| Formula | Space group | Case | Method | Remark | Result |
|---|---|---|---|---|---|
| Ca₃Ag₇Ga₂ | R-3m | - | r2SCAN | - | nearest neighbours (Ag–Ga) 2.70 Å; nearest neighbours (Ag–Ag) 2.83 Å; nearest neighbours (Ca–Ag) 3.29 Å; nearest neighbours (Ca–Ga) 3.29 Å |
| LiTaO₂ | P6₃/mmc | - | HSEsol | - | volume 9.3 Å³ per atom |
| FeTaO₄ | P2/c | - | HSE06 | - | calculated least direct gap 3.69 eV; calculated band gap with spin-orbit coupling 3.66 eV |
| PuGeF₆ | Fm-3m | - | r2SCAN shifted to the HSE06 gap | - | onset of direct absorption at 10 per μm 2.90 eV; direct absorption at 589 nm 0.00 per μm; efficiency of an ideal solar cell 0.5 μm thick by direct absorption 6.7 % |
| MgP₄ | P2₁/c | - | r2SCAN shifted to the HSE06 gap | - | refractive index at long wavelengths 3.00; electronic permittivity 9.01; refractive index at 589 nm 3.37; birefringence at long wavelengths 0.216; birefringence at 589 nm 0.375; onset of direct absorption at 1 per μm 1.87 eV |
| melt-quenched amorphous GeAsSe (atomic ratio Ge:As:Se = 44:24:32) | - | - | r2SCAN+rVV10 | a learned potential made the glass; this method failed its lab check; its conductivities tend to be low | Allen-Feldman thermal conductivity at 300 K 0.219 W/(m K); thermal diffusivity at 300 K 0.144 mm²/s |
| Rb8O3Br2 | P63mc | - | r2SCAN+rVV10 | - | formation energy -1.31 eV per atom |
| Cu₃Au₂Si | Cm | - | r2SCAN | - | elastic constant (C11) 215 GPa; elastic constant (C12) 108 GPa; elastic constant (C13) 109 GPa; elastic constant (C22) 171 GPa; elastic constant (C23) 148 GPa; elastic constant (C33) 156 GPa |
| CsK₂Au₃Bi₂ | R-3m | - | r2SCAN+rVV10 | - | bulk modulus 23 GPa |
| Pnma BaBr2(100) on P63/mmc BaNiO3(11-20) | - | - | r2SCAN+rVV10 with HSE06 band edges | - | valence offset (film less substrate) 1.37 eV; conduction offset (film less substrate) 3.37 eV |
| BaIrZn₂Ge | P4/mmm | - | r2SCAN | - | mean Bader basin volume (Ba) 27.8 Å³; mean Bader basin volume (Ir) 24.3 Å³; mean Bader basin volume (Zn) 19.0 Å³; mean Bader basin volume (Ge) 23.6 Å³ |
| Sc₄Pd₅Zn | P4/mmm | - | r2SCAN | - | interband ε2 (3 eV) 5.1; interband ε2 (5 eV) 13 |
| Lu₂ZrO₅ | Cmcm | at 600 K | r2SCAN | - | frequency below which heat is carried in 100 nm grains (50%) 72 cm-1; frequency below which heat is carried in 100 nm grains (90%) 295 cm-1 |
| RhPdSn | P6₃/mmc | - | r2SCAN | - | nearest neighbours (Rh–Sn) 2.59 Å; nearest neighbours (Pd–Pd) 2.80 Å |
| Sr₂CoZnO₂Se₂ | P3m1 | -1.5% uniaxial strain along [11-20] | PBEsol | not the ground state; doubtful: the k-mesh, or the interpolation on it, may be too coarse; without LO-TO splitting | highest zone-center phonon 619 cm⁻¹ |
| Ti3P2SI | P3m1 | - | r2SCAN+D4 | the magnetic order is undecided | largest atomic moment 0.29 μB; magnetisation 0.00 T; size of the spin polarisation at Fermi level 0.00 %; lead of parallel spins over the best other order 0.0 meV per magnetic atom |
| ordered W₀.₅Mo₀.₅Se₁.₅Te₀.₅ | P-6m2 | As-on-Se substitution (site 2 of 3), 1 in 18 | mTASK | doubtful | net spin moment of the cell 0.400 μB; largest spin moment on one atom 0.060 μB |
| Y4Pd5Pt | C2/m | - | r2SCAN | - | states at the Fermi level per eV per atom of its element (Y 4d) 0.60; states at the Fermi level per eV per atom of its element (Pd 4d) 0.11; states at the Fermi level per eV per atom of its element (Pt 5d) 0.17 |
| Mg₃Pd₁₂Sn | P4/mmm | - | r2SCAN | - | resistivity times mean free path along worst axis 20.2 ×10⁻¹⁶ Ω m² |
| NaV₂O₄ | C2/c | - | rVV10 | - | formation energy -2.39 eV per atom |
| tetragonal PbTiO₃(100) covered by orthorhombic SrNbO₃(010) | - | - | r2SCAN+rVV10 | this method failed a lab check: work of separation | work of separation 3.17 J/m² |
| Mg₂Pd₃Ti₂O₁₂ | P2/m | - | r2SCAN+U | - | bulk modulus 72 GPa |
| MgPt₃Zn₂ | P4/mmm | - | r2SCAN | - | states at the Fermi level per eV per atom of its element (Pt 5d) 0.15; states at the Fermi level per eV per atom of its element (Zn 3d) 0.008 |
| Cs₂TlCd₂Br₇ | I4/mmm | - | r2SCAN+rVV10 | - | energy above hull 43 meV/atom; cohesive energy 2.78 eV/atom; density 4.97 g/cm³; formation energy with spin-orbit coupling -1.345 eV/atom |